First-principles data

1. Fe3Co4Ge2 in P-3m1: r²SCAN bulk modulus B_0 180 GPa
2. Fe2Co3Pt in P4mm: r²SCAN cell volume per atom 12.1 A^3/atom